First-principles data

Calculations on AtCl2La [P2_1/m, No. 11] with hybrid DFT (HSE06) yield a calculated minimum vertical gap between the valence and conduction bands of 3.55 eV, a bandgap calculated with spin–orbit coupling (SOC) of 2.80 eV and a calculated minimum vertical band gap in the presence of SOC of 2.80 eV.